Simulation summary

ordered In0.75Ga0.25P0.5Sb0.5 in R3m, +3.6% equibiaxial strain in (0001) by DFT (r2SCAN) => (0001) out-of-plane strain -1.806 %
Hf2SnS4Te2 in P3m1, -2.4% biaxial strain in the (0001) plane by r2SCAN+D3(BJ) => (0001) out-of-plane strain 1.192 %